Within DFT-r2SCAN, Tm2FeC4 (Ibam) is found to have a bulk modulus of 163 GPa.
Within r2SCAN+rVV10, BiY4Sb3 (Pm-3m) is found to have an elastic constant (C11) of 157 GPa, an elastic constant (C12) of 18.4 GPa and an elastic constant (C44) of 27.5 GPa.
Pu3CoRb2O12 (R-3m) was studied in DFT-r2SCAN, where its hole mass (in the ab plane) equals 11 m_e and its hole mass (along c) equals 36 m_e.
Electrons as charge carriers in ordered Mg0.125Zn0.875O (P3m1) was studied in HSE06+SOC, where its highest power factor over relaxation time (300 K) equals 2.1 ×10¹⁰ W/(m K² s), its highest power factor over relaxation time (600 K) equals 5.9 ×10¹⁰ W/(m K² s) and its highest power factor over relaxation time (900 K) equals 11 ×10¹⁰ W/(m K² s).
IrTi8Si2 (C2/m) was studied in DFT-r2SCAN, where its formation energy equals -0.5 eV per atom.
A neutral K vacancy (11-fold site) in K2AuAsS4 (P21/m) (32-atom cell, from the pure elements) was studied in PET-MAD-S 1.6+D3(BJ) (machine-learned potential), where its formation energy equals 4.0 eV.
Within DFT-r2SCAN, SnScCuSe3 (Cmcm) is found to have a mean Bader basin volume (Cu) of 13.4 Å³, a mean Bader basin volume (Sc) of 10.9 Å³, a mean Bader basin volume (Sn) of 22.6 Å³ and a mean Bader basin volume (Se) of 28.3 Å³.
Within rVV10, Ga5InTe4S2 (Cm) is found to have a mean electron effective mass of 0.24 electron masses.
AgSbCl6 (C2/m) was studied in r2SCAN+rVV10 shifted to the HSE06 gap, where its refractive index at 589 nm (along b) equals 1.99, its refractive index at 589 nm (at 53° from c) equals 2.05 and its refractive index at 589 nm (at 35° from a) equals 2.49.
Within DFT-r2SCAN, full-Heusler SnVFe2 is found to have a cohesive energy of 4.27 eV per atom.
Within DFT-r2SCAN, Co5LiS8 (F-43m) (at 300 K) is found to have a frequency below which heat is carried (50%) of 63 cm-1 and a frequency below which heat is carried (90%) of 124 cm-1.
TiCs6S4 (P6_3mc) was studied in r2SCAN+rVV10, where its electron density of states mass equals 5.5 m_e, its effective density of conduction states at 300 K equals 3.2e+20 per cm³, its distance to the next conduction band of its spin equals 0.02 eV, its hole mass equals 6.3 m_e, its hole density of states mass equals 4.0 m_e and its effective density of valence states at 300 K equals 2e+20 per cm³.